DFT results

At the GAM level, Sr3Zr2Se7 (space group I4/mmm, No. 139) shows a cell volume (24 atoms) of 729.6 Å³.
At the SevenNet-l3i5 (machine-learned potential) level, Ba3Sr3ZrO8 (space group C2/m) shows a cell volume of 594.6 Å³ and a number of atoms in the cell of 30.
According to RPBE, TiAl (space group P4/nmm, No. 129) has a cell volume of 67.77 Å³ and a number of atoms in the cell of 4.
At the DFT (LDA) level, Al3N2P (space group P3m1, No. 156) shows a cell volume of 77.39 Å³ and a number of atoms in the cell of 6.
According to DFT-r2SCAN, SmCr2Si2 (space group P4/mmm, No. 123) has a cell volume of 88.00 Å³ and a number of atoms in the cell of 5.
At the DFT-PBE level, InBSbAs (space group R3m) shows a cell volume (hexagonal axes) of 261.7 Å³ and a number of formula units Z of 3.
At the PET-OMAD-S (machine-learned potential) level, Ti2NbRh2Cu2Al (space group Pmm2, No. 25) (remark: doubtful: it relaxed to a cell whose proportions differ from the given one's by over 8%) shows a cell volume of 114.8 Å³, a number of formula units Z of 1 and a volume per atom of 14.35 Å³.
At the DFT-PBE level, LaGeGa (space group I-4m2) shows a cell volume of 284.4 Å³ and a number of atoms in the cell of 12.
According to DFT-PBEsol, Zr2V2C3N (space group C2/m, No. 12) has a cell volume (16 atoms) of 167.7 Å³.
According to DFT-PBEsol, Sn3SSeTe (space group Cm, No. 8) has a cell volume of 322.5 Å³ and a number of formula units Z of 2.
At the DFT-r2SCAN level, V12GaAs3 (space group Pmmm, No. 47) shows a cell volume (Z = 1) of 210.2 Å³ and a volume per atom of 13.14 Å³.
According to SCAN+rVV10, CaAl2Ge2O8 (space group P-3, No. 147) has a cell volume of 176.4 Å³ and a number of formula units Z of 1.
At the MEAM (force field) level, MnFeNi2 (space group Pmmm) shows a cell volume of 46.40 Å³ and a number of formula units Z of 1.
At the DFT (LDA) level, rock-salt InTe shows a cell volume (Z = 4) of 227.4 Å³.
According to DFT-PBE, MgZn3O4 (space group Pm-3m, No. 221) has a cell volume of 80.52 Å³, a number of atoms in the cell of 8 and a volume per atom of 10.07 Å³.
At the DFT-r2SCAN level, K2CrPu3O12 (space group C2/m, No. 12) shows a cell volume (36 atoms) of 603.0 Å³.
According to DFT-PBE, hexagonal ZrO has a cell volume of 78.12 Å³, a number of atoms in the cell of 6 and a volume per atom of 13.02 Å³.
According to SevenNet-0 (machine-learned potential), L10 FePd has a cell volume of 27.57 Å³, a number of atoms in the cell of 2 and a volume per atom of 13.79 Å³.
According to DFT-r2SCAN, Mg2TeSe (space group P-4m2, No. 115) has a cell volume of 119.0 Å³ and a number of formula units Z of 1.
According to DFT-r2SCAN, monoclinic Li2CO3 has a cell volume of 231.1 Å³, a number of formula units Z of 4 and a volume per atom of 9.630 Å³.
According to r2SCAN+rVV10, HgCl (space group P21/c, No. 14) has a cell volume (8 atoms) of 207.9 Å³.
At the DFT-PBEsol level, B-Nb2O5 shows a cell volume of 336.0 Å³, a number of atoms in the cell of 28 and a volume per atom of 12.00 Å³.
According to DFT (LDA), PbCdSn2S4 (space group P2/m, No. 10) has a cell volume of 180.6 Å³, a number of formula units Z of 1 and a volume per atom of 22.58 Å³.
At the DFT-r2SCAN level, Zr4TcPd11 (space group I4/mmm) shows a cell volume (32 atoms) of 512.3 Å³.
According to r2SCAN+rVV10, K2NaOCl (space group Amm2, No. 38) has a cell volume of 235.4 Å³, a number of formula units Z of 2 and a volume per atom of 23.54 Å³.
According to DFT-PBEsol, Mn5Pt2PdNi2 (space group P4/mmm, No. 123) has a cell volume (Z = 1) of 133.6 Å³.
At the DFT-r2SCAN level, InAl4P5 (space group I-4, No. 82) shows a cell volume of 429.0 Å³, a number of formula units Z of 2 and a volume per atom of 21.45 Å³.
At the DFT-r2SCAN level, RbNbF6 (space group R-3, No. 148) shows a cell volume (hexagonal axes) of 388.8 Å³ and a number of atoms in the cell of 24.
According to MACE-MPA-0 (machine-learned potential), CsCdI2Br (space group Pmm2, No. 25) has a cell volume of 205.9 Å³ and a number of atoms in the cell of 5.
According to r2SCAN+rVV10, LaHI2 (space group R3m) has a cell volume (hexagonal axes) of 359.5 Å³ and a number of formula units Z of 3.
According to DFT-r2SCAN, Lu2Si2O7 (space group P21/c, No. 14) has a cell volume of 273.0 Å³ and a number of formula units Z of 2.
At the DFT-r2SCAN level, SrSnHf2O6 (space group P4/mmm, No. 123) shows a cell volume of 138.3 Å³ and a number of atoms in the cell of 10.